According to DFT-PBEsol, TlScF<sub>6</sub> [R-3] (+3.6% uniaxial strain along [0001]) (remark: doubtful: two programs disagree under PBEsol) has a lowest q = 0 optical phonon frequency ν<sub>opt</sub> (minus sign if imaginary) of 85.20 cm^-1 and a birefringence (n<sub>e</sub> − n<sub>o</sub>) of 0.045.
At the DFT-PBEsol level, In<sub>3</sub>P<sub>2</sub>Sb [Cmc2<sub>1</sub>] shows a Debye temperature (elastic) of 245.8 K.
According to r²SCAN+rVV10, Rb<sub>2</sub>PaS<sub>3</sub> [C2/m] has an electron effective mass along a direction 18° from the reciprocal axis c* of 5.4 m₀, a m<sub>e</sub>* (18° from [100]) of 7.2 m₀ and an electron m* (∥ b) of 12 m₀.
At the r²SCAN+rVV10 shifted to the HSE06 gap level, SrCaMgP<sub>2</sub> [Cmc2<sub>1</sub>] shows a calculated absorption edge offset above E<sub>g</sub> of 0.51 eV, a direct absorption onset at α = 10 μm⁻¹ of 2.94 eV, a direct optical absorption coefficient α at λ = 589 nm of 0.59 per μm and an ideal solar cell efficiency for a 0.5 μm thick absorber with direct absorption only of 14.0 %.
At the DFT-r2SCAN level, BiFeO<sub>4</sub> [I4<sub>1</sub>md] shows a shortest Fe–O distance of 1.99 Å and a shortest Bi–O distance of 2.10 Å.
According to DFT-r2SCAN, ordered PdGa<sub>0.25</sub>Al<sub>0.75</sub> [R3] has an elastic shear modulus of 68.7 GPa, a Young's modulus (Y) of 181 GPa, a Poisson ratio of 0.32, a crystallographic density D<sub>x</sub> of 8.27 g/cm3, a bulk modulus of 163 GPa and a universal anisotropy index (5G_V/G<sub>R</sub> + K<sub>V</sub>/K<sub>R</sub> − 6) of 0.03.
According to rigid-ion Morse (force field), Zn4SnSiO8 [F-43m] (remark: without LO-TO splitting) has a highest phonon wavenumber at q = 0 (without LO–TO splitting) of 918 cm^-1.
At the DFT-PBEsol level, Cs3Li2I5 [Imm2] shows a lowest q = 0 optical phonon frequency ν<sub>opt</sub> (minus sign if imaginary) of 26.19 cm^-1, an average high-frequency dielectric constant of 3.481 and a directionally averaged long-wavelength refractive index of 1.866.
At the r²SCAN+U level, manganic phosphate [P-1] shows a volume per atom of 12.3 A^3/atom.
At the r²SCAN+rVV10 level, C<sub>13</sub>H<sub>14</sub>N<sub>2</sub>O<sub>6</sub> [P1] shows a CBM effective mass of 7.50 m₀.
At the DFT-r2SCAN level, LaAu<sub>2</sub>O<sub>4</sub> [C2/c] (at 300 K) shows a 50% quantile of the κ<sub>L</sub>-weighted phonon frequency distribution of 50 cm^-1 and a 90% quantile of the κ<sub>L</sub>-weighted phonon frequency distribution of 108 cm^-1.
At the DFT-r2SCAN level, HfTeO<sub>5</sub> [Cc] shows a net magnetization of 0.00 μB/atom.